Nb6Mo (space group C2/m) by DFT (PBEsol) -> density of states N(E) averaged over approximately E$_F$ ± 0.2 eV 1.219 states/eV per atom, polycrystalline shear modulus in the Voigt-Reuss-Hill approximation 34.26 GPa, VRH Young's modulus 97.05 GPa, isotropic Poisson ratio (VRH) 0.416, longitudinal wave velocity of the polycrystalline aggregate 5.141 km/s, shear sound speed (polycrystalline) 1.947 km/s
Mn5Co (space group Amm2) by DFT (PBEsol) -> density of states N(E) averaged over approximately E$_F$ ± 0.2 eV 1.264 states/eV per atom
rhombohedral Ga$_4$BSb$_5$ (space group R3m), in the Al$_4$BSb$_5$ lattice by DFT (PBEsol) -> density of states N(E) averaged over approximately E$_F$ ± 0.2 eV 0.041 states/eV per atom
orthorhombic MnHgS$_2$ (space group Pmc2$_1$) by DFT (PBEsol) (remark: not the ground state) -> density of states N(E) averaged over approximately E$_F$ ± 0.2 eV 0.053 states/eV per atom, spin polarization near the Fermi level 16.19 %, maximum local spin moment 4.180 Bohr magnetons
tetragonal Fe$_5$Co$_4$Ni (space group P4/m) by HSEsol -> density of states N(E) averaged over approximately E$_F$ ± 0.2 eV 0.292 states/eV per atom, spin polarization near the Fermi level -23.16 %, maximum local spin moment 3.369 Bohr magnetons
trigonal CaMn$_2$As$_2$ (space group P$\bar{3}$m1), (0001)-plane biaxial strain: +2% by DFT-LDA (remark: not the ground state) -> density of states N(E) averaged over approximately E$_F$ ± 0.2 eV 1.339 states/eV per atom, spin polarization near the Fermi level -38.76 %, maximum local spin moment 3.782 Bohr magnetons
monoclinic La$_3$Cu$_2$Ge$_4$ (space group C2/m) by vdW-DF2 -> density of states N(E) averaged over approximately E$_F$ ± 0.2 eV 0.467 states/eV per atom
tetragonal Yb$_2$NiPdSb$_2$ (space group P$\bar{4}$m2), in the Yb$_2$PdPtSb$_2$ lattice by HSEsol -> density of states N(E) averaged over approximately E$_F$ ± 0.2 eV 0.427 states/eV per atom, spin polarization near the Fermi level 9.52 %, maximum local spin moment 0.904 Bohr magnetons
tetragonal Lu$_2$PdAg (space group P4/mmm), in the Sc$_2$PdAg lattice by r²SCAN+SOC -> density of states N(E) averaged over approximately E$_F$ ± 0.2 eV 0.597 states/eV per atom, average Fermi velocity 6.097 10⁵ m/s
tetragonal CaPd$_2$Sn (space group P4/mmm) by r2SCAN meta-GGA -> density of states N(E) averaged over approximately E$_F$ ± 0.2 eV 0.335 states/eV per atom, average Fermi velocity 7.212 10⁵ m/s, direction-averaged Drude plasma frequency 5.710 eV, intraband plasma frequency ω$_p$ (E ∥ ab) 4.912 eV, unscreened plasma frequency along c 7.041 eV, product of resistivity and electron mean free path, averaged over directions 13.01 10⁻¹⁶ Ω m²
ScZrV2P2 (space group I4mm) by HSE12s -> density of states N(E) averaged over approximately E$_F$ ± 0.2 eV 0.312 states/eV per atom
rhombohedral Rh$_2$PtCuAl$_4$ (space group R$\bar{3}$m) by HISS -> density of states N(E) averaged over approximately E$_F$ ± 0.2 eV 0.145 states/eV per atom, polycrystalline shear modulus in the Voigt-Reuss-Hill approximation 80.65 GPa, VRH Young's modulus 212.9 GPa, C$_{11}$ 337.9 GPa, C$_{12}$ 137.8 GPa, C$_{13}$ 117.7 GPa
SrScAs (space group P4/nmm) by r²SCAN+SOC -> density of states N(E) averaged over approximately E$_F$ ± 0.2 eV 0.705 states/eV per atom
rhombohedral Fe$_3$Ni (space group R$\bar{3}$m), (0001) face, thickness t = 5.7 Å by r2SCAN meta-GGA -> density of states N(E) averaged over approximately E$_F$ ± 0.2 eV 0.741 states/eV per atom, spin polarization near the Fermi level -58.55 %, maximum local spin moment 3.175 Bohr magnetons
tetragonal MnFe$_2$Ni$_3$ (space group P4/mmm) by DFT-LDA -> density of states N(E) averaged over approximately E$_F$ ± 0.2 eV 1.106 states/eV per atom, spin polarization near the Fermi level -53.38 %, maximum local spin moment 3.219 Bohr magnetons
BaCaBi (space group P4/nmm) by HSE06 hybrid DFT -> density of states N(E) averaged over approximately E$_F$ ± 0.2 eV 1.568 states/eV per atom, polycrystalline shear modulus in the Voigt-Reuss-Hill approximation 10.59 GPa, VRH Young's modulus 27.36 GPa, C$_{11}$ 41.79 GPa, C$_{12}$ 17.09 GPa, C$_{13}$ 11.77 GPa